DFT results

formula & space group & theory & unit-cell volume [Å³] & number of formula units Z & volume per atom [Å³] \\
\hline
Hg$_{4}$SeS$_{3}$ & P-43m, cubic & Stillinger-Weber (force field) & 206.7 & 1 & 25.83 \\